Simulation summary

crystal  symmetry  theory  result
ordered In<sub>0.5</sub>Al<sub>0.5</sub>Te  I4/mcm  r2SCAN  lowest zone-center optical phonon frequency (negative if imaginary) -33.98 cm-1
MgTiZn6  P4/mmm  r2SCAN  unscreened free-carrier plasma energy ħω_p 5.52 eV; minimum principal-axis bare plasma energy ħω_p,min 5.33 eV; lowest plasmon frequency 13.21 eV; percentage of solar radiation absorbed by an opaque slab 36 %; daylight transmittance of a 10 nm film 16 %; hyperbolic spectral bandwidth Δ(ħω) 0.00 eV